Computed values

Crystal & Space group & System & Functional & Remark & Surface energy σ [J m-2] \\
\hline
PON(010) slab & Cc & - & r2SCAN meta-GGA & - & 1.18 \\
Ca₃HgBi₂(101̄0) slab & P3̄m1 & - & r2SCAN meta-GGA & - & 0.53 \\
LaIn₂(101) slab & Imma & terminated by La over 2 In & r2SCAN meta-GGA & - & 0.96 \\
CaTm₅MgS₈(001) slab & Immm & - & GGA-PBEsol & - & 0.65 \\
LaNi₉In₂(100) slab & P4/mbm & t_film = 4.1 Å & r²SCAN+rVV10 & - & 2.05 \\
Sc₄RuPd₃(110) slab & P4/mmm & t_film = 6.8 Å & r2SCAN meta-GGA & - & 1.57 \\
NbAsO₅(100) slab & P4/n & t_film = 9.9 Å & GGA-PBEsol & - & 1.10 \\
MgNi₄O₈(022̄1) slab & R3̄m & - & r²SCAN+U & - & 1.44 \\
Tl₆SCl₄(100) slab & P4/mnc & terminated by Tl (out of TlCl₂) over 2 Cl (out of TlCl₂) and Tl & r²SCAN+rVV10 & - & 0.33 \\
SrMg₂UN₄(101) slab & I4̄2m & - & r2SCAN meta-GGA & may be polar & 1.23 \\
1T-MoS2 & P-3m1 & (10-10) surface & r²SCAN+rVV10 & perhaps lowered by a distortion & 0.30 \\
Pu₂Pd₂In(100) slab & P4/mbm & t_film = 3.7 Å & DFT-LDA & not the ground state & 1.49 \\
TiTaMoCo(110) slab & F4̄3m & t_film = 8.7 Å & N12 & doubtful: it includes the strain energy of another functional's geometry & 2.73 \\
Ag₃AsS₄(100) slab & Pmn2₁ & t_film = 7.7 Å & DFT-LDA & doubtful: it includes the strain energy of another functional's geometry & 0.40 \\
YPt3As & I4mm & (100) surface, 4.0 Å film & MACE-MPA-0 (machine-learned potential) & - & 1.05 \\
YZr₂N₃(110) slab & P4/nmm & - & r2SCAN meta-GGA & - & 1.29 \\